## Co5Y2P2 (P4/mmm, #123)
PBEsol+SOC results
remark: another spin order may be lower
magnetic moment per formula unit: 0.58 μB

## CuTeCl (Ibca, #73)
optB86b-vdW results
magnetic moment per formula unit: 0.00 μB